DFT results

* MgCdZn2Te4 [I-42m], Cd vacancy, in the growth that favours it most: r2SCAN+rVV10 with HSE06 band edges formation energy (charge +3, Fermi level at VBM) 2.04 eV, formation energy (charge 0, Fermi level at VBM) 2.07 eV, formation energy (charge -1, Fermi level at VBM) 2.27 eV, formation energy (charge -2, Fermi level at VBM) 3.22 eV
* AlK3P2 [P-1], aluminum-on-phosphorus antisite defect, site 2i at 0.5 0.83 0.32, in the growth that favours it most: r2SCAN+rVV10 with HSE06 band edges formation energy (charge +1, Fermi level at VBM) 1.71 eV, formation energy (charge 0, Fermi level at VBM) 1.79 eV, formation energy (charge -1, Fermi level at VBM) 2.60 eV, formation energy (charge -2, Fermi level at VBM) 4.38 eV
* ZnHg2S3 [Cmc21], mercury vacancy, in the growth that favours it most: r2SCAN with HSE06 band edges (remark: further charges may be stable) formation energy (charge +4, Fermi level at VBM) 0.13 eV, formation energy (charge +2, Fermi level at VBM) 0.68 eV, formation energy (charge +1, Fermi level at VBM) 1.58 eV, formation energy (charge 0, Fermi level at VBM) 1.86 eV, formation energy (charge -2, Fermi level at VBM) 3.00 eV
* platinous sulfide [P42/m], platinum vacancy, site 2e at 0 0 0.25, in the growth that favours it most: r2SCAN with HSE06 band edges formation energy (charge 0, Fermi level at VBM) 2.54 eV, formation energy (charge -1, Fermi level at VBM) 2.60 eV, formation energy (charge -2, Fermi level at VBM) 2.83 eV
* h-boron nitride [P63/mmc], beryllium substituting for boron, in the growth that favours it most: r2SCAN+rVV10 with HSE06 band edges (remark: further charges may be stable) formation energy (charge 0, Fermi level at VBM) 3.00 eV, formation energy (charge -1, Fermi level at VBM) 4.25 eV
* rock-salt LaP [Fm-3m], P vacancy, in the growth that favours it most: r2SCAN+rVV10 with HSE06 band edges (remark: further charges may be stable; Its formation energy is below zero at every Fermi level, so either the crystal takes up this defect in bulk, or a competing phase that would limit it isn't listed) formation energy (charge +3, Fermi level at VBM) -1.47 eV, formation energy (charge +2, Fermi level at VBM) -1.37 eV
* Nb3Sb2Te5 [I-43m], As on Te's site, site 8c at 0.34 0.34 0.34, in the growth that favours it most: r2SCAN with HSE06 band edges formation energy (charge 0, Fermi level at VBM) 1.19 eV, formation energy (charge -1, Fermi level at VBM) 1.25 eV
* Bi2Se2S [Pnma], nickel substituting for bismuth, site 4c at 0.01 0.25 0.17, in the growth that favours it most: r2SCAN+rVV10 with HSE06 band edges (remark: further charges may be stable) formation energy (charge -3, Fermi level at VBM) 4.88 eV